tetragonal Y₅Sb₄ [I4/m]; r2SCAN; cell volume V 574.2 Å³; number of atoms in the cell 18; volume per atom 31.90 Å³
TaNbCo [Fmmm]; r2SCAN; unit cell volume (24 atoms) 368.5 Å³
face-centered cubic cobalt metal; SCAN; cell volume (4 atoms) 43.26 Å³
tetragonal uranium tetraboride (UB₄) [P4/mbm]; MS2; volume of the conventional unit cell 191.8 Å³; number of formula units Z 4
Ti [Im-3m]; r²SCAN+SOC; cell volume (2 atoms) 34.37 Å³
SrGa2Te4 [Cccm]; PET-OMat-S (machine-learned potential); unit cell volume 960.9 Å³; number of atoms in the cell 28
NiZr2Te4 [P-3m1]; r²SCAN+rVV10; unit cell volume (Z = 1) 177.6 Å³
Ag2PtI3Br [Amm2]; PBEsol; unit cell volume (14 atoms) 408.4 Å³
Li2ZnSiSe4 [I-4]; PBEsol; conventional cell volume (16 atoms) 357.4 Å³
monoclinic Ba₁₂Ir₂Au₅ [Pm]; r2SCAN; unit cell volume (Z = 1) 705.9 Å³
triclinic RbNbBr₂Cl₄ [P1̄]; PBEsol; unit cell volume (Z = 1) 235.7 Å³
hexagonal ZrAuGa [P6₃/mmc]; rSCAN; volume of the unit cell (Z = 2) 109.1 Å³
rhombohedral HfZr₂S₃Se₃ [R3]; PET-OMAD-S+D3(BJ) (machine-learned potential); conventional cell volume (hexagonal axes) 580.0 Å³; number of atoms in the cell 27
Zr2S3Te [P3m1]; HSE06+D3(BJ); unit cell volume 137.9 Å³; number of formula units Z 1
monoclinic C₆H₆CuN₂O₄ [C2/c]; r²SCAN+rVV10; volume of the unit cell 720.5 Å³; number of atoms in the cell 76; volume per atom 9.480 Å³
monoclinic BiMg₁₅ScSi₇O₃₂ [Cm]; r²SCAN0; cell volume V (112 atoms) 1090 Å³
beta-tin elemental silicon [I4₁/amd]; PBEsol; conventional cell volume 60.07 Å³; number of atoms in the cell 4
orthorhombic BaMg₂Sb₂ [Fddd]; PET-OMAD-S (machine-learned potential); unit cell volume (40 atoms) 1298 Å³
rhombohedral HfSnO₄ [R3̄m]; SevenNet-l3i5 (machine-learned potential); unit cell volume (hexagonal axes) 201.0 Å³; number of formula units Z 3
monoclinic LuScTl₂Se₄ [P2/m]; WC; cell volume V (8 atoms) 210.6 Å³
orthorhombic Mg₂AsN₃ [Cmce]; PET-OMat-S (machine-learned potential); cell volume V (48 atoms) 562.3 Å³; volume per atom 11.71 Å³
monoclinic Au₂SbSe₃ [C2/m]; r²SCAN+rVV10; volume of the conventional unit cell 602.2 Å³; number of formula units Z 4
rhombohedral YSc₂GaN₄ [R3̄m]; MACE-MPA-0 (machine-learned potential); unit cell volume (hexagonal axes) 283.8 Å³; number of atoms in the cell 24; volume per atom 11.82 Å³
monoclinic PbZrP₂O₈ [C2/m]; PBEsol; volume of the conventional unit cell (Z = 2) 339.9 Å³; volume per atom 14.16 Å³
cubic FePdAgIn [F4̄3m]; PBEsol; unit cell volume (16 atoms) 254.2 Å³
tetragonal TiBe₄ [I4/mmm]; r2SCAN; volume of the unit cell 99.20 Å³; number of atoms in the cell 10
tetragonal PuIn₃ [P4/mmm]; PET-OMat-S (machine-learned potential) (remark: not the ground state); cell volume V 101.6 Å³; number of atoms in the cell 4
triclinic GdZr₆VO₁₆ [P1]; r2SCAN; unit cell volume 284.2 Å³; number of atoms in the cell 24
rhombohedral CsHgGa₂Br₈ [R3̄]; r²SCAN+rVV10; cell volume V (hexagonal axes) 1199 Å³; number of atoms in the cell 36
monoclinic CoMo₃ [C2/m]; r2SCAN; unit-cell volume 117.5 Å³; number of formula units Z 2
tetragonal MgCuP [P4/nmm]; r2SCAN; unit cell volume 89.48 Å³; number of formula units Z 2; volume per atom 14.91 Å³
monoclinic Na₂TcO₃ [C2/m]; r2SCAN; unit cell volume (Z = 4) 271.2 Å³